Simulation summary

formula  symmetry  theory  isochoric heat capacity (50 K) [J/(mol K)]  isochoric heat capacity (100 K) [J/(mol K)]  isochoric heat capacity (200 K) [J/(mol K)]  isochoric heat capacity (298 K) [J/(mol K)]  isochoric heat capacity (600 K) [J/(mol K)]  isochoric heat capacity (1000 K) [J/(mol K)]
tetragonal Nb4N3  -  r²SCAN  23.8  66.5  112.7  138.6  163.8  170.1
Li2SnTeO6  Pnn2  r²SCAN  20  64  139  182  228  241